Calculated properties

According to r2SCAN, Zr3NiRh2 (Cmmm) has an absorptive part of the interband relative permittivity at 0.5 eV of 68, an absorptive part of the interband relative permittivity at 0.75 eV of 39, an absorptive part of the interband relative permittivity at 1 eV of 26, an absorptive part of the interband relative permittivity at 1.25 eV of 22, an absorptive part of the interband relative permittivity at 1.5 eV of 17 and an absorptive part of the interband relative permittivity at 2 eV of 10.
At the r2SCAN+rVV10 level, AgAuTe₂ (C2/m) shows an absorptive part of the interband relative permittivity at 3 eV of 6.5 and an absorptive part of the interband relative permittivity at 5 eV of 6.8.
At the r2SCAN level, LaRhCuGa₂ (I-4m2) shows an absorptive part of the interband relative permittivity at 3 eV of 9.6 and an absorptive part of the interband relative permittivity at 5 eV of 7.7.
According to r2SCAN+rVV10, Cu₂HgSnTeSe₃ (Cm) has an absorptive part of the interband relative permittivity at 0.5 eV of 5.4, an absorptive part of the interband relative permittivity at 0.75 eV of 5.6, an absorptive part of the interband relative permittivity at 1 eV of 6.7, an absorptive part of the interband relative permittivity at 1.25 eV of 9.3, an absorptive part of the interband relative permittivity at 1.5 eV of 10 and an absorptive part of the interband relative permittivity at 2 eV of 6.4.
According to r2SCAN, Y₃Sc₇Ni₄ (C2/m) has an absorptive part of the interband relative permittivity at 0.5 eV of 75, an absorptive part of the interband relative permittivity at 0.75 eV of 41, an absorptive part of the interband relative permittivity at 1 eV of 30, an absorptive part of the interband relative permittivity at 1.25 eV of 26, an absorptive part of the interband relative permittivity at 1.5 eV of 22 and an absorptive part of the interband relative permittivity at 2 eV of 17.
At the r2SCAN level, Mn₆Ga₂CN (Fm-3m) shows an absorptive part of the interband relative permittivity at 0.5 eV of 40, an absorptive part of the interband relative permittivity at 0.75 eV of 35, an absorptive part of the interband relative permittivity at 1 eV of 29, an absorptive part of the interband relative permittivity at 1.25 eV of 27, an absorptive part of the interband relative permittivity at 1.5 eV of 23 and an absorptive part of the interband relative permittivity at 2 eV of 22.
At the r2SCAN level, W5Ge3 (I4/mcm) shows an absorptive part of the interband relative permittivity at 0.5 eV of 89, an absorptive part of the interband relative permittivity at 0.75 eV of 68, an absorptive part of the interband relative permittivity at 1 eV of 58, an absorptive part of the interband relative permittivity at 1.25 eV of 46, an absorptive part of the interband relative permittivity at 1.5 eV of 31 and an absorptive part of the interband relative permittivity at 2 eV of 22.
At the r2SCAN level, CaPdSn₄ (P2₁/m) shows an absorptive part of the interband relative permittivity at 0.5 eV of 125, an absorptive part of the interband relative permittivity at 0.75 eV of 77, an absorptive part of the interband relative permittivity at 1 eV of 49, an absorptive part of the interband relative permittivity at 1.25 eV of 40, an absorptive part of the interband relative permittivity at 1.5 eV of 34 and an absorptive part of the interband relative permittivity at 2 eV of 22.